Computed values

r2SCAN predicts that LaPtGa (Pnma) has a unscreened plasma energy of free electrons of 3.09 eV, a least unscreened plasma energy over polarisations of 2.74 eV, a lowest plasmon of 13.00 eV, a plasmonic quality −ε1/ε2 at 633 nm of 0.10, a sunlight absorbed by an opaque piece of 41 % and a daylight through a 10 nm film of 32 %.
r2SCAN+rVV10 predicts that Tb2TeS2 (Immm) has a field gradient Vzz (Te) of -5.50 ×10²¹ V/m², a field gradient's asymmetry (Te) of 0.82, a field gradient Vzz (S) of 0.20 ×10²¹ V/m², a field gradient's asymmetry (S) of 0.28, a quadrupole coupling size (S) of 0.342 MHz and a highest NQR line (S) of 0.173 MHz.
HSE06 predicts that C9H10N4O3 (P-1) has a calculated band gap of 3.90 eV.
r2SCAN gives chalcopyrite MgGeSb2 an electronic permittivity by r2SCAN of 13.01.
PBEsol gives Hf2ZnN (P63/mmc) a lowest optical phonon at the zone centre (negative if imaginary) of 47.76 cm⁻¹.
r2SCAN predicts that LiTiVSe4 (Cm) has a volume of 20.9 Å³/atom.
r2SCAN+rVV10 gives amorphous ITZO (Zn:In:Sn = 78:14:8) (remark: a learned potential made the glass) a density of 5.90 g/cm³.
r2SCAN predicts that perovskite GdInO3 has a calculated least direct gap of 3.38 eV.
r2SCAN0 gives palmierite-type Ba3Nb2O8 a calculated least direct gap of 7.43 eV, a density of 5.38 g/cm³ and an energy above competing phases of 30 meV/atom.
r2SCAN+rVV10 gives SnO(001) on trigonal Si3N4(10-10) a work of separation of 0.95 J/m², a shortest distance across of 2.08 Å and an interface dipole of -0.50 eV.
r2SCAN gives La2Pt3CuGe4 (P-4m2) a density of 10.5 g/cm³.
r2SCAN+rVV10 shifted to the HSE06 gap predicts that C9H13Ga (P-1) has an onset of direct absorption at 1 per μm of 4.61 eV, a calculated onset above band gap of 0.16 eV, an onset of direct absorption at 10 per μm of 4.83 eV, a direct absorption at 589 nm of 0.00 per μm and an efficiency of an ideal solar cell 0.5 μm thick by direct absorption of 0.0 %.
r2SCAN gives Ti4VIr3 (I4/mmm) a shear modulus of 83.6 GPa, a Young's modulus of 223 GPa, a Poisson ratio of 0.33, a density of 11.6 g/cm³ and a hydrostatic bulk modulus of 220 GPa.
PBEsol predicts that MgAg2GeSe4 (I-4) (+0.8% [100] uniaxial strain) has an energy relative to the unstrained cell of 0.129 meV/atom and a uniaxial stress, positive in tension of 0.205 GPa.
r2SCAN predicts that Mg3RuGa2 (Immm) has a quadrupole coupling size (Ga) of 27.2 MHz and a highest NQR line (Ga) of 13.9 MHz.
r2SCAN predicts that ReSi2O3(PO4)3 (P-1) has a mean Bader charge (Re) of 3.13 e, a mean Bader charge (Si) of 3.38 e, a mean Bader charge (P) of 3.93 e and a mean Bader charge (O) of -1.45 e.
GFN1-xTB (tight binding) gives CuAg7 (Fm-3m) (+1% isotropic strain within the (100) plane) an energy relative to the unstrained cell of 1.250 meV/atom and a mean in-plane stress, positive in tension of 1.155 GPa.
PBEsol predicts that Cs2KTiF6 (Fm-3m) (-1.5% isotropic strain within the (111) plane) has a net moment of 0.10 μB/atom.
r2SCAN with HSE06 band edges predicts that interstitial gallium in BaGaSnH (P3m1) (in equilibrium with the host's decomposition products) (remark: further charges may be stable) has a formation energy with Fermi level in mid gap of 2.79 eV.
r2SCAN predicts that ZrPdGa (P-6m2) has a field gradient's asymmetry (Ga) of 0.00, a quadrupole coupling size (Ga) of 44.9 MHz and a highest NQR line (Ga) of 22.4 MHz.
r2SCAN predicts that the (100) surface of VZnGa2 (I-4m2) (t_film = 3.6 Å) (remark: doubtful: it includes the strain energy of another functional's geometry) has a surface energy of 1.80 J/m2.
r2SCAN+rVV10 gives amorphous IGZO (Ga:Zn:In = 47:29:24) (remark: a learned potential made the glass) a density of 5.739 g/cm³, a Young's modulus of 101 GPa, a mean coordination of the cations of 4.71, a mean bond length of 1.990 Å and a formation energy of -1.83 eV/atom.
r2SCAN gives Na2LiAlH6 (Fm-3m) a mean Bader charge (Na) of 0.88 e, a mean Bader charge (Li) of 0.87 e, a mean Bader charge (Al) of 2.36 e and a mean Bader charge (H) of -0.83 e.
r2SCAN predicts that RhPd2In3 (P4/mmm) has an energy of formation of -0.54 eV/atom.